Calculated properties

hexagonal La2O3 (P-3m1), Si on La's site next to a vacancy of O / HSE06 / E(3+/2+) - E_VBM: 3.79 eV / E_CBM - E(3+/2+): 1.52 eV / E(2+/+) - E_VBM: 4.01 eV / E_CBM - E(2+/+): 1.30 eV / E(+/−) - E_VBM: 4.64 eV / E_CBM - E(+/−): 0.67 eV
tetragonal YAgOTe (P4/nmm) / r2SCAN / average Bader charge of Ag: 0.17 e / average Bader charge of Y: 2.14 e / average Bader charge of O: -1.44 e / average Bader charge of Te: -0.87 e
cubic TiTa3C4 (Pm-3m) / r2SCAN / bulk modulus: 323 GPa
perovskite CaZrS3 (Pnma) / r2SCAN / vibrational Helmholtz energy A_vib at 50 K: 36 meV atom⁻¹ / vibrational Helmholtz energy A_vib at 100 K: 33 meV atom⁻¹ / vibrational Helmholtz energy A_vib at 200 K: 17 meV atom⁻¹ / vibrational Helmholtz energy A_vib at 298 K: -10 meV atom⁻¹ / vibrational Helmholtz energy A_vib at 600 K: -134 meV atom⁻¹ / vibrational Helmholtz energy A_vib at 1000 K: -357 meV atom⁻¹
monoclinic CuCd2GaS4 (Cm), at 300 K / r2SCAN / heat-carrier mean free path (median): 44 nm / median group velocity vg of the heat carriers: 1.9 km s⁻¹ / median relaxation time τ of the heat carriers: 24 ps
trigonal La3PSe2 (P-3m1) / r²SCAN+rVV10 / La 5d orbital occupancy per atom: 2.0 / La 4f orbital occupancy per atom: 0.2 / lanthanum 4f band centre (filled states only, Fermi level at zero): -2.38 eV / P 3p orbital occupancy per atom: 3.8 / phosphorus 3p band centre (filled states only, Fermi level at zero): -2.64 eV / Se 4p orbital occupancy per atom: 4.5
orthorhombic CsNbB2O6 (Pmn2_1), on the r2SCAN structure / HLE17 / calculated smallest valence-to-conduction band separation at the same k-point: 3.74 eV
LaSbO4 (P21/c), electrons / HSE06 + SOC / max. power factor/τ (T = 300 K): 2.9 ×10¹⁰ W/(m K² s) / max. power factor/τ (T = 600 K): 8.0 ×10¹⁰ W/(m K² s) / max. power factor/τ (T = 900 K): 13 ×10¹⁰ W/(m K² s)